First-principles data

DFT (r2SCAN) predicts that ZrHg<sub>3</sub> (Pm-3m) has a number of electrons in occupied 4d states per Zr atom of 3.6, a centre of gravity of the occupied Zr 4d states with respect to the Fermi energy of -1.52 eV, a number of electrons in occupied 5d states per Hg atom of 9.9 and a centre of gravity of the occupied Hg 5d states with respect to the Fermi energy of -7.48 eV.
DFT (r2SCAN) predicts that K<sub>5</sub>NaF<sub>6</sub> (C2/m) has a number of electrons in occupied 3p states per K atom of 6.0, a potassium 3p band centre (filled states only, valence band top at zero) of -9.64 eV, a number of electrons in occupied 2p states per F atom of 5.8 and a fluorine 2p band centre (filled states only, valence band top at zero) of -0.32 eV.
r2SCAN+rVV10 gives CrSnTe<sub>4</sub> (Imma) a number of electrons in occupied 3d states per Cr atom of 4.9, a centre of gravity of the occupied Cr 3d states with respect to the Fermi energy of -1.92 eV, a number of electrons in occupied 5s states per Sn atom of 1.5, a centre of gravity of the occupied Sn 5s states with respect to the Fermi energy of -7.41 eV, a number of electrons in occupied 5p states per Sn atom of 2.3 and a number of electrons in occupied 5s states per Te atom of 1.8.
DFT (r2SCAN) predicts that NbPd<sub>2</sub>Au (Pmmn) has a number of electrons in occupied 4d states per Nb atom of 4.1, a centre of gravity of the occupied Nb 4d states with respect to the Fermi energy of -2.91 eV, a number of electrons in occupied 4d states per Pd atom of 9.2, a centre of gravity of the occupied Pd 4d states with respect to the Fermi energy of -3.43 eV, a number of electrons in occupied 5d states per Au atom of 9.5 and a centre of gravity of the occupied Au 5d states with respect to the Fermi energy of -5.38 eV.
DFT (r2SCAN) predicts that ScTi<sub>2</sub>GaN (P4/mmm) has a number of electrons in occupied 4p states per Ga atom of 2.7, a centre of gravity of the occupied Ga 4p states with respect to the Fermi energy of -2.48 eV, a number of electrons in occupied 2p states per N atom of 4.2 and a centre of gravity of the occupied N 2p states with respect to the Fermi energy of -5.31 eV.
DFT (r2SCAN) predicts that Na<sub>3</sub>Ba<sub>2</sub>B<sub>6</sub>O<sub>12</sub>F (P6<sub>3</sub>/m) has a number of electrons in occupied 2p states per F atom of 5.8 and a fluorine 2p band centre (filled states only, valence band top at zero) of -2.19 eV.
DFT (r2SCAN) predicts that CoPt<sub>5</sub>Bi (P4/mmm) has a number of electrons in occupied 6p states per Bi atom of 3.1 and a centre of gravity of the occupied Bi 6p states with respect to the Fermi energy of -4.07 eV.
DFT (r2SCAN) predicts that Ba<sub>2</sub>Pd<sub>6</sub>GaP (R-3m) has a number of electrons in occupied 5p states per Ba atom of 6.0, a centre of gravity of the occupied Ba 5p states with respect to the Fermi energy of -13.46 eV, a number of electrons in occupied 4d states per Pd atom of 9.4, a centre of gravity of the occupied Pd 4d states with respect to the Fermi energy of -2.63 eV, a number of electrons in occupied 4s states per Ga atom of 1.2 and a centre of gravity of the occupied Ga 4s states with respect to the Fermi energy of -6.80 eV.
DFT (r2SCAN) predicts that TlNbO(P<sub>2</sub>O<sub>7</sub>) (P2<sub>1</sub>/c) has a number of electrons in occupied 3p states per P atom of 1.1, a phosphorus 3p band centre (filled states only, valence band top at zero) of -5.74 eV, a number of electrons in occupied 2p states per O atom of 4.9 and an oxygen 2p band centre (filled states only, valence band top at zero) of -3.19 eV.
r2SCAN+rVV10 predicts that C8H8N2O4 (P-1) has a number of electrons in occupied 2p states per C atom of 2.7, a carbon 2p band centre (filled states only, valence band top at zero) of -4.92 eV, a number of electrons in occupied 1s states per H atom of 0.7, a hydrogen 1s band centre (filled states only, valence band top at zero) of -5.75 eV, a number of electrons in occupied 2p states per O atom of 4.4 and an oxygen 2p band centre (filled states only, valence band top at zero) of -3.60 eV.
DFT (r2SCAN) predicts that FeBON (Pmc21) has a number of electrons in occupied 2p states per N atom of 4.3.
DFT (r2SCAN) gives SrAuSi (P2<sub>1</sub>3) a number of electrons in occupied 5d states per Au atom of 9.6, a centre of gravity of the occupied Au 5d states with respect to the Fermi energy of -5.42 eV, a number of electrons in occupied 3p states per Si atom of 3.6 and a centre of gravity of the occupied Si 3p states with respect to the Fermi energy of -2.67 eV.